First-principles data

At the r²SCAN+rVV10 level, Rb2HgAuI6 (space group C2/m, no. 12) shows an electrons per atom (filled shells, I 5p) of 5.5 and a band centre from the valence band top (filled shells, I 5p) of -2.41 eV.